First-principles data

orthorhombic Cs2AgAlAs2 (cesium silver aluminum arsenide) [Ibam, orthorhombic] by r2SCAN+rVV10 → minimum Al–As interatomic distance 2.52 angstrom, minimum Ag–As interatomic distance 2.82 angstrom, minimum Cs–As interatomic distance 3.53 angstrom
monoclinic RbBS3 [P2_1/c, monoclinic], sulfur-site phosphorus (PS), 4e site at (0.43, 0.68, 0.67), most favorable growth conditions for the defect by r2SCAN with HSE06 band edges → defect formation energy of the +1 charge state for EF at the valence band edge 1.35 eV, defect formation energy of the 0 charge state for EF at the valence band edge 2.21 eV, defect formation energy of the -1 charge state for EF at the valence band edge 3.51 eV
monoclinic RhRuTe4 (rhodium ruthenium telluride) [P2_1/c, monoclinic] by DFT (r2SCAN) → cell volume per atom 22.6 Å^3/atom
triclinic C18H28F6O6Zn [P-1, triclinic] by r2SCAN+rVV10 → cell volume per atom 8.9 Å^3/atom
amorphous silicon-oxygen (33.3 at.% Si and 66.7 at.% O), holes trapped by the film itself, arithmetic mean over sites by hybrid DFT (HSE06) (remark: this method missed its lab check; a learned potential made the glass; HSE06 spreads holes too much in silica) → unrelaxed charge transition level from E_VBM, +1 → 0 in the +1 geometry 1.50 eV, vertical charge transition level below the CBM, charge +1 to 0 5.99 eV
monoclinic Na2Rh2US6 (sodium rhodium uranium sulfide) [C2/m, monoclinic] by DFT (r2SCAN) → formation energy per atom -1.19 eV/atom
orthorhombic Fe3Ni3Rh2 intermetallic [Pmmm, orthorhombic] by hybrid DFT (HSE06) → calculated bandgap energy 0.00 eV
tetragonal Sr2Ni3PtGe4 (strontium nickel platinum germanide) [P-4m2, tetragonal] by DFT (r2SCAN) → Ni 3d electron count per atom (filled states) 8.9, occupied Ni 3d band center relative to the Fermi level -1.88 eV, Pt 5d electron count per atom (filled states) 9.0, occupied Pt 5d band center relative to the Fermi level -3.92 eV, Ge 4s electron count per atom (filled states) 1.6, occupied Ge 4s band center relative to the Fermi level -8.82 eV
orthorhombic Ag3In2Ga intermetallic [Cmcm, orthorhombic] by DFT (r2SCAN) → PDOS(EF) of silver 4d orbitals per eV per atom of Ag 0.051, PDOS(EF) of indium 5s orbitals per eV per atom of In 0.11, PDOS(EF) of indium 5p orbitals per eV per atom of In 0.43, PDOS(EF) of gallium 4s orbitals per eV per atom of Ga 0.11, PDOS(EF) of gallium 4p orbitals per eV per atom of Ga 0.47
SrCu2O2 [I41/amd] by HSE06+BSE → binding energy of the lowest zero-momentum exciton 0.355 eV, RI at 589 nm (incl. excitons) 2.556
monoclinic BiIn2GaS6 (bismuth indium gallium sulfide) [P2_1/m, monoclinic], gallium-site vanadium by r2SCAN+rVV10 with HSE06 band edges → PL band width W(300 K) for electron capture by the +1 state 0.41 eV
γ-Ge3N4 [Fd-3m, cubic] by DFT (r2SCAN) → theoretical density 6.52 g/cm3, decomposition energy (negative if stable) 98 meV atom⁻¹, cohesive energy 4.43 eV/atom [expt.: density = 6.57 g/cm³ (γ, spinel)]
triclinic CuS2O6F2 [P-1, triclinic] by r2SCAN+rVV10 → electron effective mass along a direction 3° from [100] 27 m₀
monoclinic Ge(TeO3)2 [P2_1/c, monoclinic], tellurium-site antimony (SbTe) by r2SCAN with HSE06 band edges (remark: further charges may be stable) → unpaired-electron count n_unp at a net charge of +3 2, unpaired-electron count n_unp at a net charge of 0 1, unpaired-electron count n_unp at a net charge of -1 0.00
orthorhombic Ca4AuSn3 intermetallic [Pmm2, orthorhombic] by DFT (r2SCAN) → interband ε2 at 0.5 eV 24, interband ε2 at 0.75 eV 14, interband ε2 at 1 eV 20, interband ε2 at 1.25 eV 13, interband ε2 at 1.5 eV 14, interband ε2 at 2 eV 13
rhombohedral Tl2TiTeO6 [R3, rhombohedral] by r2SCAN+rVV10 → exfoliation energy (E_exf) 16.9 meV/Å², E_exf 40 meV atom⁻¹, ionization potential (IP) of the isolated layer 5.90 eV, monolayer EA 3.45 eV
hexagonal HfMn2 intermetallic [P6_3/mmc, hexagonal] by DFT (r2SCAN) → ε′(633 nm) -0.41, imaginary part of the dielectric function at 633 nm 26
tetragonal La2Rh3IrP4 (lanthanum rhodium iridium phosphide) [P-4m2, tetragonal] by DFT (r2SCAN) → unscreened plasma frequency 3.18 eV, square root of the mean-square Fermi velocity 3.56 ×10⁵ m/s, λ × ρ0 20.0 ×10⁻¹⁶ Ω m², minimum plasma energy ħω_p 1.90 eV, largest intraband plasma frequency 3.65 eV, best-axis ρλ 15.6 ×10⁻¹⁶ Ω m²
rhombohedral LaLiSTe [R-3m, rhombohedral], (10-10) plane strained biaxially by -0.75% by SevenNet-0 (machine-learned potential) → E_strain 0.580 meV atom⁻¹, average in-plane stress (tensile positive) -0.449 GPa
BaSrSn [Pnma], at 300 K by DFT (r2SCAN) → lattice thermal conductivity κL in the a direction 0.93 W m⁻¹ K⁻¹, b-axis lattice thermal conductivity 1.1 W m⁻¹ K⁻¹, lattice thermal conductivity κl in the c direction 1.1 W m⁻¹ K⁻¹
ordered Hf0.5Zr0.5O2 [Pc, monoclinic], hafnium-site scandium paired with hafnium-site strontium (ScHf–SrHf), long-range-ordered alloy by hybrid DFT (HSE06) → complex binding energy (Sc(Hf)× + Sr(Hf)× -> (Sc(Hf)-Sr(Hf))×, positive = bound) 0.71 eV, complex binding energy (Sc(Hf)′ + Sr(Hf)× -> (Sc(Hf)-Sr(Hf))′, positive = bound) 0.57 eV, complex binding energy (Sc(Hf)′ + Sr(Hf)′′ -> (Sc(Hf)-Sr(Hf))′′′, positive = bound) -0.26 eV
monoclinic La2ScGaO6 (lanthanum scandium gallium oxide) [P2_1/c, monoclinic] by r2SCAN shifted to the HSE06 gap → direct absorption edge (α = 1 μm⁻¹) 6.34 eV, calculated absorption threshold measured from the band-gap energy 0.19 eV, direct absorption edge (α = 10 μm⁻¹) 6.52 eV, optical absorption coefficient for vertical transitions at a wavelength of 589 nm 0.00 per μm, η_max of an ideal 0.5 μm thick solar cell (direct transitions only) 0.0 %
monoclinic Cu2GaTe3 (copper gallium telluride) [Cc, monoclinic], (010) face by DFT (r2SCAN) (remark: on (010), next to Ga and Te) → DFT-r2SCAN reaction barrier for H2 dissociation starting from the free molecule and clean surface 1.127 eV, DFT-r2SCAN energy of side-by-side H2 dissociation products 0.42 eV, ETS(H2 dissociation, r²SCAN) 1.13 eV
Sc6Zr2N [C2/c], (100) surface, ending in Sc3Zr over N by DFT (r2SCAN) → scalar surface stress ½ Tr f (positive if tensile) 0.3 N/m